Calculated properties

Formula	Space group	Theory	Unit cell volume [Å³]	Number of atoms in the cell	Volume per atom [Å³]
monoclinic TiO(SeO3)	P21/c	r²SCAN+rVV10	317.8	24	13.24